First-principles data

| formula | space group | case | functional | result |
|---|---|---|---|---|
| TlCrF6 | No. 148 | - | SevenNet-0 (machine-learned potential) | C44 29.57 GPa; Poisson's ratio (Voigt–Reuss–Hill average) 0.061; aggregate compressional wave velocity VP 2.861 km/s; transverse sound velocity vt of the polycrystalline aggregate 1.957 km/s; elastic-constant Debye temperature TD 252.6 K |
| SnSi2 | Imma | at 1 GPa | mBEEF | cell volume per atom 23.8 Å³/atom |
| EuIrP | No. 198 | - | DFT-r2SCAN | pressure coefficient of the highest-frequency mode 5.2 cm-1/GPa; Grüneisen constant of the highest-frequency vibration 1.42; lowest mode gamma of vibrations at 50 cm-1 or higher 0.2; B 117 GPa |
| MgZn2S3 | Cmc21 | neutral S vacancy | DFT-r2SCAN | net moment change per monovacancy (ΔM_vac) 0.00 Bohr magnetons |
| (100) Mg3HgS4 surface | No. 31 | MgHgS2 termination above Mg2S2, from the bulk band edges | DFT-HSE06 | surface ionization potential (IP) 7.06 eV |
| YZr2RhPt2Zn3 | Amm2 | - | DFT-r2SCAN | average partial charge on yttrium by Bader partitioning 1.71 e; average partial charge on zirconium by Bader partitioning 1.72 e; average partial charge on rhodium by Bader partitioning -1.22 e; average partial charge on platinum by Bader partitioning -1.90 e; average partial charge on zinc by Bader partitioning -0.04 e |
| AuBe5-type ZrNi5 | No. 216 | - | HSE06+D3 | net spin moment 0.34 μB per atom |
| andalusite (Al2SiO5) | - | negative charge carriers (e⁻) | r²SCAN with spin–orbit coupling | thermopower S with 1e+18 carriers/cm³ at 600 K -485 μV K⁻¹; thermopower S with 1e+19 carriers/cm³ at 600 K -290 μV K⁻¹; thermopower S with 1e+20 carriers/cm³ at 600 K -118 μV K⁻¹ |